Formula; Symmetry; System; Theory; Remark; Result
Sc4TiVPt6; C2/m; -; PET-OMat-S (machine-learned potential); -; lowest optical phonon at the zone centre (negative if imaginary) -41.81 cm⁻¹
LiSrBO3(010) surface; P2_1/c; O-terminated, with Li beneath, from the bulk band edges; HSE06; -; surface electron affinity 0.33 eV
Fm-3m NiO(100)/I-42d MgGeP2(001) heterointerface; -; -; r2SCAN+rVV10 with HSE06 band edges; -; "valence offset (film less substrate) -1.05 eV; conduction offset (film less substrate) 1.50 eV"
Ti4Nb2Bi; C2; -; r²SCAN; -; states at Fermi level with spin-orbit coupling 0.97 per eV per atom
MgPdPt3; P21/m; -; r²SCAN; -; "nearest neighbours (Pt–Pt) 2.73 Å; nearest neighbours (Mg–Pd) 2.74 Å; nearest neighbours (Mg–Pt) 2.74 Å"
inverse trirutile Cr2WO6; -; 600 K; r2SCAN+U; -; "frequency below which heat is carried (50%) 80 cm-1; frequency below which heat is carried (90%) 253 cm-1"
Sc6IrCo5; Cmmm; +3% uniaxial deformation along [001]; PBEsol; -; magnetic moment 0.05 μB per atom
Zr2Cu2Al; Cmmm; -; r²SCAN; -; formation energy -0.32 eV per atom
NaCaFe2Cl8; P-1; -; r2SCAN+U+rVV10; -; formation energy -1.57 eV per atom
Ti4OsIr6Al4; P-43m; -; r²SCAN; -; volume 14.7 Å³ per atom
MgFe2CoC; P4/mmm; -; r²SCAN; -; "log moment slope with log volume 1.14; hydrostatic bulk modulus 138 GPa"
CrFe2AlB4; Pmmm; -; r²SCAN; -; magnetic moment 0.00 μB per atom
C4H2F2N2O3; P2_12_12_1; -; r2SCAN with spin–orbit coupling; -; "valence spin splitting 0.00 meV; conduction spin splitting 0.00 meV"
C_Si substitutional impurity at the Ti5Si3(10-11)∥Si(001) interface; -; 0.56×10¹⁴/cm²; r²SCAN; "another sort of site lies lower; the contact is strongly strained; an idealized interface; this method failed its lab check"; "segregation energy (from the interior of Si) -0.81 eV; segregation energy (from the interior of Ti5Si3) -0.96 eV"
ReVS2Se2; P-6m2; at the lattice parameters of ZrVS2Se2; PBEsol+DMFT; -; "largest lasting moment of a d shell in the paramagnet 0.823 μB; largest instantaneous moment of a d shell 1.964 μB; mass enhancement of the quasiparticles 1.519"
Sr2RhN2; I4/mmm; -; r²SCAN; -; "states at the Fermi level per eV per atom of its element (Sr 4d) 0.21; states at the Fermi level per eV per atom of its element (Rh 4d) 1.22; states at the Fermi level per eV per atom of its element (N 2p) 0.66"